Simulation summary

La6SnAs2Te3 (C2/m) / r2SCAN+rVV10 / formation enthalpy -1.74 eV atom⁻¹
tetragonal MnSi₂ (manganese disilicide) (I4/mmm) / r2SCAN / formation enthalpy -0.19 eV atom⁻¹
rhombohedral Ti₃V₃Pt₂ (R32) / HSE06 / formation enthalpy -0.65 eV atom⁻¹
triclinic BiSbS₄ (P1), P1 configuration, 60% heteroatomic pairs / PET-OMAD-S+D3(BJ) (machine-learned potential) / formation enthalpy -0.43 eV atom⁻¹